Crystal; Space group; Case; Functional; Result; experiment
tetragonal Nb4N3; -; -; r²SCAN+rVV10; "calculated density 8.30 g/cm³; energy relative to competing phases 76 meV atom⁻¹; cohesive energy per atom 7.13 eV per atom; electronic DOS g(EF) 0.35 per eV per atom"; NbN0.75 (alloy, tetragonal, I4/mmm): density 8.32 g/cm³ (300 K, 42.9 at.% N)
ZrTaRu2; Fm-3m; no spin; DFT-PBE; "calculated density 11.82 g/cm³; cohesive energy per atom 7.43 eV per atom; electronic DOS g(EF) 0.87 per eV per atom"; -